Computed values

Compound & Space group & Functional & Remark & Result \\
\hline
RbMo2O6 & Fd-3m, No. 227 & LDA & - & cell volume V 1056 Å³; number of atoms in the cell 72 \\
BaLa2Se3 & P-3m1, No. 164 & r2SCAN & - & volume of the unit cell 184.5 Å³; number of formula units Z 1 \\
Ti3Co2PdSi3 & Cm & r2SCAN & - & unit-cell volume 264.3 Å³; number of formula units Z 2; volume per atom 14.69 Å³ \\
GeS & Pmma & r2SCAN+rVV10 & - & volume of the unit cell (Z = 2) 105.4 Å³ \\
Zr2C & P-3m1 & PBEsol & - & conventional cell volume (Z = 1) 50.65 Å³; volume per atom 16.88 Å³ \\
LaBi2O4I & P4/mmm, No. 123 & r2SCANh & - & volume of the unit cell 156.1 Å³; number of atoms in the cell 8; volume per atom 19.52 Å³ \\
body-centered cubic metallic silver & - & PBE & - & unit cell volume 36.03 Å³; number of atoms in the cell 2; volume per atom 18.01 Å³ \\
Mg5Mn2O8 & Immm, No. 71 & r2SCAN+U & - & cell volume V (Z = 2) 302.1 Å³; volume per atom 10.07 Å³ \\
Th3N4 & R-3m & r2SCAN & - & cell volume V (hexagonal axes) 357.0 Å³; number of formula units Z 3 \\
BaAg2NbS4 & I222, No. 23 & MACE-MPA-0 (machine-learned potential) & doubtful: it relaxed to a cell whose proportions differ from the given one's by over 8% & unit cell volume 402.9 Å³; number of atoms in the cell 16 \\
Ga3Al3NP5 & Pmm2 & PBE & - & unit cell volume (Z = 1) 229.7 Å³ \\
CoU2O6 & Immm, No. 71 & r2SCAN+U & - & conventional cell volume (Z = 2) 219.2 Å³ \\
ZrRuTe & F-43m, No. 216 & r2SCAN & - & conventional cell volume (12 atoms) 249.1 Å³; volume per atom 20.76 Å³ \\
In5PAs3Sb & Imm2, No. 44 & GFN1-xTB (tight binding) & - & unit cell volume 579.1 Å³; number of formula units Z 2; volume per atom 28.95 Å³ \\
AcCrGe3 & P6_3/mmc, No. 194 & r2SCAN & - & volume of the conventional unit cell 211.4 Å³; number of atoms in the cell 10; volume per atom 21.14 Å³ \\
InGa4N3Sb2 & Cm & PBE & - & unit-cell volume (20 atoms) 397.7 Å³; volume per atom 19.89 Å³ \\
AgAuCuTaTe4 & P222, No. 16 & HISS & - & cell volume V (8 atoms) 246.1 Å³; volume per atom 30.77 Å³ \\
half-Heusler HfPdSn & F-43m, No. 216 & r2SCAN & - & cell volume V 252.8 Å³; number of atoms in the cell 12; volume per atom 21.07 Å³ \\
Cu2Ti4SbP5 & Fmm2, No. 42 & PBEsol & - & cell volume 711.6 Å³; number of formula units Z 4 \\
wurtzite gallium mononitride & - & r2SCAN & - & volume of the unit cell 46.77 Å³; number of formula units Z 2 \\
CrMoB4 & P6/mmm, No. 191 & PBEsol & - & cell volume 96.55 Å³; number of formula units Z 2 \\
Ba2SiSe4 & P21/m & HSE06 & - & cell volume V (14 atoms) 432.0 Å³ \\
HgF2 & Pnma & LDA & - & cell volume 146.5 Å³; number of atoms in the cell 12 \\
Ti3Rh & Pm-3m, No. 221 & PBEsol & - & cell volume (Z = 1) 61.98 Å³ \\